Calculated properties

Within HSE06+D3, trigonal In3Pd2 in P-3m1, trigonal is found to have a unit cell volume of 95.15 Å³, a number of atoms in the cell of 5 and a volume per atom of 19.03 Å³.
Within MACE-MPA-0 (machine-learned potential), spinel zinc thiochromite is found to have a unit cell volume of 1017 Å³, a number of formula units Z of 8 and a volume per atom of 18.17 Å³.
cubic RuNbTa2 in Fm-3m, cubic was studied in rSCAN, where its unit cell volume (16 atoms) equals 266.2 Å³.
trigonal SnCuPd2 in P3m1, trigonal was studied in DFT-PBE, where its unit cell volume equals 68.11 Å³, its number of atoms in the cell equals 4 and its volume per atom equals 17.03 Å³.